Computed values

Calculations on SrPdGa3 [Cmcm] with r2SCAN meta-GGA yield an a-axis resistivity at 300 K of 21 uOhm cm, a b-axis resistivity at 300 K of 27 uOhm cm and a ρ (I ∥ c) at 300 K of 19 uOhm cm.

Calculations on Ca2Ir2Cu [#71] with PBEsol with spin–orbit coupling yield an a-axis resistivity at 300 K of 33 uOhm cm, a b-axis resistivity at 300 K of 6.1 uOhm cm and a ρ (I ∥ c) at 300 K of 74 uOhm cm.

With PBEsol with spin–orbit coupling, we obtain for Rh3Te8 [#148] an a-axis resistivity at 300 K of 53 uOhm cm and a ρ (I ∥ c) at 300 K of 160 uOhm cm.

With DFT (PBEsol), we obtain for fct iron platinum an a-axis resistivity at 300 K of 3.7 uOhm cm and a ρ (I ∥ c) at 300 K of 4.5 uOhm cm.

With r2SCAN meta-GGA, we obtain for RhPd4Zn5 [#123] an a-axis resistivity at 300 K of 6.0 uOhm cm and a ρ (I ∥ c) at 300 K of 7.6 uOhm cm.

Calculations on Ti4C3O [#166] with r2SCAN meta-GGA yield an a-axis resistivity at 300 K of 30 uOhm cm and a ρ (I ∥ c) at 300 K of 83 uOhm cm.

With DFT (PBEsol), we obtain for GdRh2B2C [I4/mmm] an a-axis resistivity at 300 K of 17 uOhm cm and a ρ (I ∥ c) at 300 K of 22 uOhm cm.

With r2SCAN meta-GGA, we obtain for Ti4SiN2 [Cmcm] an a-axis resistivity at 300 K of 29 uOhm cm, a b-axis resistivity at 300 K of 98 uOhm cm and a ρ (I ∥ c) at 300 K of 55 uOhm cm.